Computed values

## La₄IrGe₃ [Pmm2]
r2SCAN results
mean net atomic charge of La from Bader analysis: 1.31 e
mean net atomic charge of Ir from Bader analysis: -1.70 e
mean net atomic charge of Ge from Bader analysis: -1.18 e

## YVO₃ [Imma]
r²SCAN+U results
mean net atomic charge of Y from Bader analysis: 2.23 e
mean net atomic charge of V from Bader analysis: 1.93 e
mean net atomic charge of O from Bader analysis: -1.39 e

## NaPmSe2 [R-3m]
r²SCAN+rVV10 results
mean net atomic charge of Na from Bader analysis: 0.86 e
mean net atomic charge of Pm from Bader analysis: 1.87 e
mean net atomic charge of Se from Bader analysis: -1.37 e

## V₂MoRu [P4/mmm]
r2SCAN results
mean net atomic charge of V from Bader analysis: 0.91 e
mean net atomic charge of Mo from Bader analysis: -0.45 e
mean net atomic charge of Ru from Bader analysis: -1.36 e

## CoPO₄ [P2₁/c]
r²SCAN+U results
mean net atomic charge of Co from Bader analysis: 1.80 e
mean net atomic charge of P from Bader analysis: 3.89 e
mean net atomic charge of O from Bader analysis: -1.42 e

## In2USnCl8 [P-1]
r²SCAN+rVV10 results
mean net atomic charge of In from Bader analysis: 0.80 e
mean net atomic charge of U from Bader analysis: 2.38 e
mean net atomic charge of Sn from Bader analysis: 1.36 e
mean net atomic charge of Cl from Bader analysis: -0.67 e

## Mg₅Au₂ [Ibam]
r2SCAN results
mean net atomic charge of Mg from Bader analysis: 1.48 e
mean net atomic charge of Au from Bader analysis: -3.70 e

## Pb₂MnWO₆ [Pnma]
r²SCAN+U results
mean net atomic charge of Pb from Bader analysis: 1.41 e
mean net atomic charge of Mn from Bader analysis: 1.59 e
mean net atomic charge of W from Bader analysis: 3.14 e
mean net atomic charge of O from Bader analysis: -1.26 e

## V₅W(PO₄)₆ [P1]
r²SCAN+U results
mean net atomic charge of V from Bader analysis: 1.90 e
mean net atomic charge of W from Bader analysis: 2.97 e
mean net atomic charge of P from Bader analysis: 3.90 e
mean net atomic charge of O from Bader analysis: -1.49 e

## orthorhombic MgAlB₁₄
r2SCAN results
mean net atomic charge of Mg from Bader analysis: 1.69 e
mean net atomic charge of Al from Bader analysis: 2.40 e
mean net atomic charge of B from Bader analysis: -0.29 e

## SrAu₅Ga [I4̄m2]
r2SCAN results
mean net atomic charge of Sr from Bader analysis: 1.46 e
mean net atomic charge of Au from Bader analysis: -0.42 e
mean net atomic charge of Ga from Bader analysis: 0.65 e

## RbMg(NH)(NH2) [Pnma]
r²SCAN+rVV10 results
mean net atomic charge of Rb from Bader analysis: 0.81 e
mean net atomic charge of Mg from Bader analysis: 1.69 e
mean net atomic charge of N from Bader analysis: -1.65 e
mean net atomic charge of H from Bader analysis: 0.27 e

## Sc₃PN [Cmcm]
r2SCAN results
mean net atomic charge of Sc from Bader analysis: 1.47 e
mean net atomic charge of P from Bader analysis: -2.16 e
mean net atomic charge of N from Bader analysis: -2.04 e

## ScW₂Al₄ [I4/mmm]
r2SCAN results
mean net atomic charge of Sc from Bader analysis: 1.50 e
mean net atomic charge of W from Bader analysis: -2.72 e
mean net atomic charge of Al from Bader analysis: 0.98 e

## Mg₂Au₃Sn [P4/mmm]
r2SCAN results
mean net atomic charge of Mg from Bader analysis: 1.63 e
mean net atomic charge of Au from Bader analysis: -1.23 e
mean net atomic charge of Sn from Bader analysis: 0.43 e

## Pa2Br8Cl [C2/m]
r²SCAN+rVV10 results
mean net atomic charge of Pa from Bader analysis: 2.40 e
mean net atomic charge of Br from Bader analysis: -0.52 e
mean net atomic charge of Cl from Bader analysis: -0.66 e

## LaCuMgSe3 [P21/m]
r2SCAN results
mean net atomic charge of La from Bader analysis: 1.83 e
mean net atomic charge of Cu from Bader analysis: 0.29 e
mean net atomic charge of Mg from Bader analysis: 1.69 e
mean net atomic charge of Se from Bader analysis: -1.27 e

## KTl₂AsCl₆ [R3̄]
r²SCAN+rVV10 results
mean net atomic charge of K from Bader analysis: 0.85 e
mean net atomic charge of Tl from Bader analysis: 0.77 e
mean net atomic charge of As from Bader analysis: 1.38 e
mean net atomic charge of Cl from Bader analysis: -0.63 e

## Pt₂AsTe [P6̄m2]
r2SCAN results
mean net atomic charge of Pt from Bader analysis: -0.35 e
mean net atomic charge of As from Bader analysis: 0.26 e
mean net atomic charge of Te from Bader analysis: 0.43 e

## RhSbO4 [I41md]
r2SCAN results
mean net atomic charge of Rh from Bader analysis: 1.49 e
mean net atomic charge of Sb from Bader analysis: 3.07 e
mean net atomic charge of O from Bader analysis: -1.14 e

## Sr₈MgAu₂ [C2/m]
r2SCAN results
mean net atomic charge of Sr from Bader analysis: 0.97 e
mean net atomic charge of Mg from Bader analysis: -2.35 e
mean net atomic charge of Au from Bader analysis: -2.72 e

## Ba₂Mg₃AlSn₄ [P4̄m2]
r2SCAN results
mean net atomic charge of Ba from Bader analysis: 1.25 e
mean net atomic charge of Mg from Bader analysis: 1.45 e
mean net atomic charge of Al from Bader analysis: 0.57 e
mean net atomic charge of Sn from Bader analysis: -1.85 e

## LaPd8In2 [C2/m]
r2SCAN results
mean net atomic charge of La from Bader analysis: 1.46 e
mean net atomic charge of Pd from Bader analysis: -0.37 e
mean net atomic charge of In from Bader analysis: 0.74 e

## P-Cu₂WS₄
r²SCAN+rVV10 results
mean net atomic charge of Cu from Bader analysis: 0.52 e
mean net atomic charge of W from Bader analysis: 1.67 e
mean net atomic charge of S from Bader analysis: -0.68 e